{"compound": "Nb2O10PTa", "space_group": "Pm, no. 6", "method": "r2SCAN", "cell volume (14 atoms) [Å³]": 212.2}
{"compound": "Ga2MnY6", "space_group": "P-62m, no. 189", "method": "r2SCAN", "unit-cell volume [Å³]": 242.1, "number of formula units Z": 1}
{"compound": "As4SSe", "space_group": "P-3m1, no. 164", "method": "r2SCAN+rVV10", "unit-cell volume [Å³]": 258.5, "number of atoms in the cell": 12}
{"compound": "AgZn5", "space_group": "P-62m, no. 189", "method": "r2SCAN", "cell volume [Å³]": 87.00, "number of formula units Z": 1}
{"compound": "Nb29S4Se6", "space_group": "C2/m, no. 12", "method": "r2SCAN", "unit cell volume (Z = 2) [Å³]": 1471, "volume per atom [Å³]": 18.86}
{"compound": "Bi3O2Sr7", "space_group": "I4/mmm, no. 139", "method": "HSE03", "unit cell volume (24 atoms) [Å³]": 732.7}
{"compound": "cubic Laves phase LaPt2", "method": "MACE-MPA-0 (a learned potential that was trained on PBE), at its own relaxed structure and not DFT's", "unit-cell volume (24 atoms) [Å³]": 486.2, "volume per atom [Å³]": 20.26}
{"compound": "GaGeHf4", "space_group": "I422, no. 97", "method": "BEEF-vdW", "cell volume V (Z = 2) [Å³]": 235.7, "volume per atom [Å³]": 19.64}
{"compound": "CdCu2S3SeSn", "space_group": "Cm, no. 8", "method": "r2SCAN", "cell volume [Å³]": 351.4, "number of atoms in the cell": 16}
{"compound": "Pb4Se5Sn", "space_group": "C2/m, no. 12", "method": "r2SCAN+rVV10", "cell volume (20 atoms) [Å³]": 570.5}
{"compound": "HfNiSi3", "space_group": "Cmmm, no. 65", "method": "LDA", "cell volume V [Å³]": 286.0, "number of formula units Z": 4, "volume per atom [Å³]": 14.30}
{"compound": "anatase O2Ti", "space_group": "I41/amd, no. 141", "method": "PBEsol", "unit cell volume [Å³]": 136.6, "number of formula units Z": 4, "volume per atom [Å³]": 11.38}
{"compound": "A15 GaMo3", "method": "TM", "cell volume (8 atoms) [Å³]": 120.2}
{"compound": "Sr4HfO6", "space_group": "R-3c", "method": "r2SCAN", "volume of the conventional unit cell (hexagonal axes, Z = 6) [Å³]": 1034}
{"compound": "Ge2IrPtSi2", "space_group": "R-3m, no. 166", "method": "PBEsol", "unit cell volume (hexagonal axes) [Å³]": 297.4, "number of formula units Z": 3}
{"compound": "CoLa", "space_group": "P21/m, no. 11", "method": "r2SCAN", "volume of the conventional unit cell [Å³]": 92.13, "number of formula units Z": 2}
{"compound": "W3ZrS8", "space_group": "P-6m2", "method": "LDA", "volume of the conventional unit cell [Å³]": 212.9, "number of atoms in the cell": 12}
{"compound": "NbSe4Y", "space_group": "C2/c, no. 15", "method": "MACE-MPA-0 (machine-learned potential)", "unit cell volume [Å³]": 605.0, "number of formula units Z": 4}
{"compound": "GeSc2Te4", "space_group": "I-4m2", "method": "PBE", "cell volume V (14 atoms) [Å³]": 414.3}
{"compound": "Al3AuNi2Y3", "space_group": "P-62m, no. 189", "method": "r2SCAN", "unit cell volume (9 atoms) [Å³]": 171.3}
{"compound": "C2CrTi3", "space_group": "P63/mmc, no. 194", "method": "PBEsol", "cell volume V (12 atoms) [Å³]": 141.1}
{"compound": "Mo3N4Ti", "space_group": "Amm2, no. 38", "method": "r2SCAN", "unit cell volume (16 atoms) [Å³]": 158.6, "volume per atom [Å³]": 9.910}
{"compound": "C15 Fe2Zr", "space_group": "Fd-3m, no. 227", "method": "RPBE", "cell volume V [Å³]": 358.3, "number of formula units Z": 8}
{"compound": "Ba2ZrTiO6", "space_group": "Fm-3m", "method": "PBEsol", "volume of the conventional unit cell [Å³]": 539.8, "number of formula units Z": 4}
{"compound": "F6Ge2Zn", "space_group": "C2/c, no. 15", "method": "r2SCAN+rVV10", "volume of the conventional unit cell (36 atoms) [Å³]": 608.4}
{"compound": "AuIr3", "space_group": "Cmmm, no. 65", "method": "r2SCAN", "unit cell volume (8 atoms) [Å³]": 119.3, "volume per atom [Å³]": 14.92}
{"compound": "4H-S2Sn", "method": "PET-MAD-S 1.6+D3(BJ) (machine-learned potential)", "volume of the unit cell [Å³]": 137.7, "number of atoms in the cell": 6}
{"compound": "As3Ga6P2Sb", "space_group": "P-4m2, no. 115", "method": "r2SCAN", "unit cell volume [Å³]": 273.8, "number of formula units Z": 1}
{"compound": "BaMnO4Pb", "space_group": "I4mm, no. 107", "method": "PBEsol", "remark": "doubtful: it relaxed to a cell whose proportions differ from the given one's by over 8%", "unit cell volume [Å³]": 191.9, "number of atoms in the cell": 14}
{"compound": "GaIn3N5Y", "space_group": "R3m, no. 160", "method": "r2SCAN+rVV10", "unit cell volume (hexagonal axes) [Å³]": 454.4, "number of atoms in the cell": 30}
{"compound": "AsMn2Sb", "space_group": "P-6m2, no. 187", "method": "r2SCAN", "unit cell volume [Å³]": 78.48, "number of formula units Z": 1, "volume per atom [Å³]": 19.62}
{"compound": "CFeGaV", "space_group": "P-3m1, no. 164", "method": "PBEsol", "unit cell volume (Z = 2) [Å³]": 88.18}